HSE predicts that Ge on Si's site next to Ge on Si's site in diamond cubic Si (Fd-3m) (remark: shallow levels aren't counted) has an only stable charge of 0 e.
HSE gives an Al substitutional on Ga paired with a Hf substitutional on In in InGaZnO₄ (P2/m) (chemically ordered alloy) (remark: shallow levels aren't counted) an only stable charge of 1 e.
HSE predicts that F on O's site next to a vacancy of O in anatase TiO2 (I41/amd) (remark: shallow levels aren't counted) has an only stable charge of 3 e.
HSE gives Ga on a lattice site paired with Sn on a lattice site in Ge (remark: shallow levels aren't counted) an only stable charge of -1 e.
HSE predicts that an As-site vacancy in CuAu-I ordered InGaAs₂ (chemically ordered alloy) (remark: shallow levels aren't counted) has an only stable charge of 1 e.